Simulation summary

formula & space group & functional & result \\
\hline
La2MgGeO6 & R-3 & a learned potential, harmonic, at constant volume, on a structure that the potential relaxed and DFT didn't & MLIP harmonic C_V(298 K) 191 J/(mol K) \\
Pd4Bi3 & I4/mmm & DFT-r2SCAN & energy above the ground-state hull 85 meV/atom; atomization energy per atom 3.52 eV/atom; Fermi-level density of states 0.28 per eV per atom; bare electronic specific heat coefficient γ 4.62 mJ/(mol K²); ρ_calc 12.4 g cm⁻³; formation energy with SOC -0.127 eV/atom \\